Computed values

Task: estimate the r2SCANh result for NbSbO4 (Pc, no. 7) (remark: without LO-TO splitting).
Answer: highest Γ-point phonon frequency 799 cm⁻¹

Task: estimate the hybrid DFT (HSE06) result for the (001) facet of AuBiTe (P213, no. 198) (3.4 Å thin film).
Answer: computed band gap 0.8 eV

Q: What does hybrid DFT (HSE06) give for Na2FeTcF8 (Cmmm, no. 65)?
A: The maximum absolute local magnetic moment on Fe (atomic-sphere integration) is 3.34 Bohr magnetons and the maximum absolute local magnetic moment on Tc (atomic-sphere integration) is 1.76 Bohr magnetons.

Task: estimate the DFT (r2SCAN) result for Ca8In2Ga (C2/m).
Answer: electric field gradient (EFG) V_zz at indium nuclei -7.22 ×10²¹ V/m², In-site field-gradient asymmetry parameter 0.62, In NQCC (absolute value) 135 MHz, frequency of the uppermost In NQR line 21.7 MHz and electric field gradient (EFG) V_zz at gallium nuclei 2.67 ×10²¹ V/m²

Q: What does DFT (r2SCAN) give for Zr3Ru4Zn (P4/mmm, no. 123)?
A: The perceptual lightness L* is 76, the CIELAB red-green coordinate a* is 3, the b* is 0.00 and the C*_ab is 3.

Q: What does G0W0@r2SCAN give for Zr3NbC4 (Pm-3m, no. 221)?
A: The inelastic lifetime τ of 2 eV electrons in the G0W0 approximation is 8.3 fs, the G0W0 electron inelastic mean free path at 2 eV is 4.8 nm, the G0W0 electron inelastic mean free path at 5 eV is 1.3 nm, the quasihole lifetime at 2 eV from one-shot GW is 17.8 fs and the G0W0 hole inelastic mean free path at 2 eV is 12.6 nm.

Q: What does r2SCAN+rVV10 give for C10H22O2Sn (P-1, no. 2)?
A: The n-type DOS effective mass is 4.7 m0, the N_C (300 K) is 2.6e+20 per cm³, the energy separation between the two lowest conduction bands is 0.23 eV, the hole eff. mass is 3.2 m0, the density-of-states mass m_d* for holes is 5.5 m0 and the effective density of states in the valence band at 300 K is 3.2e+20 per cm³.

Task: estimate the r2SCAN+rVV10 result for Cs8Rb2Hf5O2F30 (P-1, no. 2).
Answer: E_form -3.5 eV/atom

Task: estimate the r2SCAN+rVV10 result for Ba2OTe (P4/nmm, no. 129).
Answer: shortest Ba–O distance 2.43 Å and shortest Ba–Te distance 3.58 Å

Q: What does r2SCAN+U give for alpha-MnO2 (temperature: 600 K)?
A: The κ_L,a is 14 W m-1 K-1, the lattice thermal conductivity along the b axis is 14 W m-1 K-1 and the c-axis lattice thermal conductivity is 44 W m-1 K-1.

Q: What does r2SCAN on a learned potential's paths give for V_Ag migration in epsilon-Ag3Sn (Pmmn, no. 59) (path: the easiest)?
A: The diffusion barrier is 0.40 eV.

Q: What does r2SCAN+rVV10 give for a film of La2Zr2O7(110) on CuAlSe2(110)?
A: The ideal work of separation is 0.86 J/m², the shortest interfacial contact distance is 1.74 Å and the interfacial dipole is -1.59 eV.

Q: What does DFT (r2SCAN) give for TaNb14Al (P4/mmm, no. 123)?
A: The average interband dielectric loss factor ε″ over the 800–2500 nm band is 55.

Q: What does DFT (r2SCAN) give for Ba5Au2Sb (I4/mcm, no. 140)?
A: The E_form is -0.8 eV/atom.

Q: What does DFT (r2SCAN) give for UCo5 (R-3m, no. 166)?
A: The free-carrier plasma energy without interband screening is 2.40 eV, the smallest principal Drude plasma energy ħω_p is 1.90 eV, the lowest bulk plasmon energy is 11.65 eV, the negative of the ratio of the real to the imaginary part of the permittivity at 633 nm is 0.05, the α_s (opaque sample) is 37 % and the visible light transmission (VLT) through a 10 nm film is 16 %.

Task: estimate the r2SCAN+U result for Tl2NpCl6 (P21/c, no. 14).
Answer: E_form -1.7 eV/atom

Task: estimate the hybrid DFT (HSE06) result for MgBe2ZnSe4 (P-42m).
Answer: E_form -1.0 eV/atom

Task: estimate the r2SCAN with hybrid band edges result for the a-Hf0.8Sc0.2O1.9/GaN interface (remark: a learned potential made the glass).
Answer: valence band offset (barrier for holes) 1.203 eV

Q: What does PET-MAD-S 1.6 (machine-learned potential) give for Cu2AlBSe4 (I-4, no. 82) (under uniaxial strain of +3% in the [001] direction)?
A: The lowest zone-centre optic mode frequency (negative when imaginary) is 69.94 cm⁻¹.

Task: estimate the DFT (r2SCAN) result for Zr in place of Ti at the interface of TiSi(111) on Si(001) (1.12×10¹⁴ per cm²) (remark: an idealized interface; this method failed its lab check).
Answer: n-type Schottky barrier Φ_Bn 0.37 eV and hole Schottky barrier height 0.41 eV

Task: estimate the r2SCAN+U+rVV10 result for CoTeO4 (P2/m) (at 600 K).
Answer: median group velocity v_g of the heat carriers in the direction of maximum thermal conductivity 4.1 km/s and median lifetime of the phonons responsible for heat conduction along the easiest heat-flow direction 3.3 ps

Q: What does r2SCAN+rVV10 give for HoPSe4 (P-1, no. 2) (remark: 4f levels left out)?
A: The E_hull is 0.0 meV per atom and the crystallographic density D_x is 5.31 g/cm³.

Task: estimate the MACE-MPA-0 (machine-learned potential) result for RuB2 (Pmmn, no. 59) ((100)-plane biaxial strain: -0.5%).
Answer: lowest zone-centre optic mode frequency (negative when imaginary) 154.3 cm⁻¹

Q: What does hybrid DFT (HSE06) give for In substituting for Si (InSi) in YRh4Si2 (P42/mnm, no. 136) (site fraction 1/8)?
A: The mean density of states in a window of roughly ±0.4 eV centred on E_F is 0.431 states/eV per atom.